Compound	Symmetry	System	Theory	Remark	Result	experiment
Ba2Mg6In	C2/m	-	r2SCAN	-	volume-normalized absorption cross section of a small nanosphere in water (400–700 nm) 20 μm²/μm³; volume-normalized absorption cross section of a small nanosphere in water (700–1350 nm) 4.8 μm²/μm³	-
In₂Zn₂SrBa	P3̄m1, #164	-	r2SCAN	-	bare plasma frequency ωpl 3.22 eV; RMS Fermi velocity 5.70 ×10⁵ m/s; ρ0 × λ 29.1 ×10⁻¹⁶ Ω m²; ωp,min 3.12 eV; maximum plasma frequency 3.26 eV; best-axis ρλ 28.8 ×10⁻¹⁶ Ω m²	-
Cr3O4	I41/amd	-	r2SCAN+U shifted to the HSE06 gap	-	lowest photon energy with direct absorption coefficient α_dir ≥ 1 μm⁻¹ 3.04 eV; calculated absorption edge offset above Eg 0.28 eV; lowest photon energy with direct absorption coefficient α_dir ≥ 10 μm⁻¹ 3.34 eV; 589 nm absorption coefficient due to k-conserving transitions 0.00 per μm; ideal solar cell efficiency for a 0.5 μm thick absorber with direct absorption only 4.1 %	-
Zn₆AuPt₂	Immm, #71	-	r2SCAN	-	reflectance at 450 nm 66 %; reflectance at 550 nm 75 %; reflectance at 633 nm 76 %; reflectance at 650 nm 76 %	-
SnRuMnCr	F4̄3m, #216	-	r2SCAN	-	CIELAB lightness L* 73; a* coordinate in CIELAB color space 2; CIELAB b* 4; CIE 1976 a,b chroma 4	-
monoclinic HfO2	P21/c	Lu on Hf's site next to Sc on Hf's site	HSE06	-	association energy for EF = Ev + Eg/2 (positive if bound) -0.17 eV; association energy for n-type limit, EF = Ec (positive if bound) -0.17 eV; association energy for neutral defects (positive if bound) 0.68 eV	-
La₄AsTe₂Se	P2/m, #10	-	r2SCAN+rVV10	-	ΔEf -1.99 eV/atom	-
orthorhombic OsB₂	-	-	r2SCAN with spin–orbit coupling	The undoped crystal's own electrons and holes change the coefficient by 10 μV/K or more up to 10²¹ per cm³ at 300 K, up to 10²¹ at 600 K and up to 10²¹ at 900 K, and the second set's often at heavier doping and lower temperature too. Those values, of which some even have their sign reversed, hang on the overlap, and on giving electrons and holes the same relaxation time. r2SCAN can close a real gap. HSE06 gives these bands no gap	S_undoped(300 K) -2 μV/K; S_undoped(600 K) -4 μV/K; S_undoped(900 K) -6 μV/K	-
VRb₂I₃F	Immm, #71	-	PBEsol	-	atomic volume 32.3 Å3/atom	-
SrLaAgTe2Se	Cmcm	-	r2SCAN+rVV10	-	elastic constant C44 17.4 GPa; elastic constant C55 23.0 GPa; elastic constant C66 32.1 GPa	-
P-6m2 MoP(10-10) on I-4 BPO4(100), fit 2	-	-	r2SCAN+rVV10 with HSE06 band edges	this method failed a lab check: a barrier's change between two metals on one substrate	Schottky barrier to the conduction band 3.32 eV; Schottky barrier to the valence band 6.32 eV	-
Zr₃C₂N	P3̄m1, #164	-	r2SCAN	-	energy below which phonons contribute half of the electrical resistivity at 77 K 23 meV	-
BiDyK₂S₄	P2/m, #10	-	r2SCAN+rVV10	4f levels left out	calculated band gap 2.48 eV	-
AlGa₄Ca₅	P4/mmm, #123	-	r2SCAN	-	ρλ along the worst axis 13.0 ×10⁻¹⁶ Ω m²	-
MnBi₁₂O₂₀	C2, #5	-	r2SCAN+U	-	shear elastic modulus 30.4 GPa; Young's modulus of elasticity 77.2 GPa; Poisson coefficient 0.27; density ρ 9.00 g cm⁻³; incompressibility K 55.1 GPa; A^U 0.52	-
ZnCu₂SiSe₂Te₂	Fmm2, #42	-2% uniaxial strain along [001]	PBEsol	-	lowest Γ-point phonon frequency excluding acoustic modes (imaginary reported as negative) 49.36 cm^-1	-
L10-ordered IrMn	-	dilute Ti impurity	r2SCAN	it replaces Mn	ΔH_soln (at solute saturation) 0.22 eV; misfit volume ΔV 3.7 Å³ per solute atom; magnetic moment m of the solute 0.1 Bohr magnetons	-
C₁₁H₁₁NO₃S	P1̄, #2	-	r2SCAN+rVV10	-	electron effective mass me* at 10° from a 3.9 m_0; electron effective mass at 22° from [011] 15 m_0; electron effective mass at 2° from [011̄] 22 m_0	-
glassy Al₀.₅₄Si₀.₄₆O₁.₇₃	-	-	r2SCAN	a learned potential made the glass	static dielectric constant 6.142	-
ZnSc₄S₂	Cmcm, #63	-	r2SCAN	-	bare plasma frequency ωpl 2.53 eV; RMS Fermi velocity 2.51 ×10⁵ m/s; ρ0 × λ 21.2 ×10⁻¹⁶ Ω m²; ωp,min 1.87 eV; maximum plasma frequency 3.31 eV; best-axis ρλ 13.8 ×10⁻¹⁶ Ω m²	-
MoClI₃	P6₃mc, #186	on the lattice of HfClI3	B1WC	-	highest spin moment of any atom 1.568 Bohr magnetons	-
wolframite-type MnMoO4	P2/c	-	r2SCAN	-	ΔEf -2.16 eV/atom	MnMoO4 (monoclinic, C2/m): formation enthalpy = -1191.6 kJ/mol (298 K)
Cu₅IrSc₆	Cmmm, #65	-	r2SCAN	-	unscreened intraband plasma energy 4.30 eV; minimum unscreened ħω_p over polarizations 3.88 eV; position of the lowest plasmon resonance 13.14 eV; plasmonic FOM (−Re ε/Im ε) at 633 nm 0.36; absorptance averaged over the solar spectrum in the opaque limit 42 %; visible light transmittance of a 10 nm film 48 %	-
TlGeBr₂Cl	Cm, #8	-	HSE06	-	calculated band gap 1.37 eV	-
Ge2SiAs3	C2/m	-	HSE06	-	calculated direct band gap 1.40 eV; calculated Eg^SOC 1.10 eV	-
cubic perovskite NbNaO₃	-	at 4 GPa	r2SCAN	doubtful	harmonic mean of the directional hole effective masses 1.568 m_0	-
Bi₂O₂Te₀.₅Se₀.₅	I4/mmm, #139	random solid solution	r2SCAN	The cell didn't keep the structure that is given, since the atoms of one kind of site moved 0.09 Å together, so its values are those of a distorted form	energy of mixing 5.9 meV/atom; symmetric Margules parameter W 0.119 eV per shared site; density ρ 9.30 g cm⁻³; relative volume deviation from Vegard's law 1.5 %	-
Nb2Co2GaSb	I-42d	-	r2SCAN	-	elastic constant C11 323 GPa; elastic constant C12 106 GPa; elastic constant C13 105 GPa; elastic constant C33 319 GPa; elastic constant C44 86.1 GPa; elastic constant C66 87.7 GPa	-
Sn₃Pd₁₂Ta	P4/mmm, #123	point defect Ga_{Sn} (site 2 of 2), 1 in 6	PBEsol	-	near-Fermi-level density of states (DOS, window half-width ≈ 0.4 eV) 0.237 states/eV per atom	-
Sc₂CHF	P3m1, #156	-	r2SCAN shifted to the HSE06 gap	-	RI (long-wavelength limit) 2.76; optical dielectric constant 7.62; n at 589 nm 3.38; long-wavelength refractive-index anisotropy 0.256; birefringence value (Δn) at λ = 589 nm 0.716; lowest photon energy with direct absorption coefficient α_dir ≥ 1 μm⁻¹ 2.31 eV	-
LiAuCl4	C2/c	-	r2SCAN	-	electric field gradient Vzz at Li -0.055 ×10²¹ V/m²; abs(CQ) for Li 0.053 MHz; highest nuclear quadrupole resonance frequency of lithium 0.027 MHz	-
V₄Ga₂O₉	P3̄c1, #165	-	r2SCAN+rVV10	-	net spin moment 0.00 μ_B/atom	-